Computed values

Within PBEsol on HSE06 bands, electrons in BaZn(CO3)F2 (P63/m) is found to have a conductivity effective mass m*a (300 K) of 0.52 m_e and an inertial (conductivity) effective mass parallel to c at 300 K of 0.58 m_e.